Calculated properties

Compound & Space group & Method & Result \\
\hline
ZnAl$_{2}$SnP$_{4}$ & I-4 & SCAN & conventional cell volume (16 atoms) 341.6 Å³ \\
Li$_{4}$RhAg$_{3}$ & R-3m & vdW-DF-C09 & unit-cell volume (hexagonal axes) 336.9 Å³; number of formula units Z 3 \\
TiHfNbIr & F-43m & DFT-PBEsol & conventional cell volume 263.4 Å³; number of formula units Z 4; volume per atom 16.46 Å³ \\
NaBi & P4/mmm & r2SCAN+rVV10 & volume of the conventional unit cell (Z = 1) 55.26 Å³ \\
cubic perovskite YAlO$_{3}$ & - & DFT-r2SCAN & unit-cell volume 49.90 Å³; number of formula units Z 1 \\
LuAl$_{2}$GaO$_{6}$ & R3 & DFT-r2SCAN & cell volume V (hexagonal axes, Z = 3) 296.9 Å³ \\
Zr$_{4}$TiZn & P4/mmm & optB88-vdW & cell volume V 123.1 Å³; number of formula units Z 1 \\
WO$_{3}$ & Pm-3m & MS0 & conventional cell volume 55.25 Å³; number of atoms in the cell 4; volume per atom 13.81 Å³ \\
MgGe$_{2}$WO$_{5}$ & P3m1 & rVV10 & conventional cell volume (9 atoms) 130.3 Å³ \\
FeNiTi$_{2}$O$_{6}$ & R3 & DFT-PBEsol & cell volume (hexagonal axes, 30 atoms) 300.9 Å³ \\
TlLuS$_{2}$ & R-3m & MACE-MPA-0 (machine-learned potential) & cell volume (hexagonal axes) 305.9 Å³; number of formula units Z 3 \\
La$_{4}$Sc$_{2}$O$_{9}$ & P-3m1 & DFT-r2SCAN & volume of the unit cell 220.0 Å³; number of atoms in the cell 15; volume per atom 14.67 Å³ \\
W$_{2}$Mo$_{8}$AlNi & P-1 & DFT-PBEsol & volume of the conventional unit cell (Z = 1) 179.7 Å³ \\
NaLiTe & P4/nmm & HSE06+D3 & volume of the conventional unit cell 149.5 Å³; number of atoms in the cell 6 \\
BaRuO4 & I41/amd & DFT-r2SCAN & conventional cell volume (24 atoms) 452.6 Å³ \\
Sc$_{2}$ZnGa & Fm-3m & DFT-PBEsol & cell volume V (Z = 4) 287.8 Å³ \\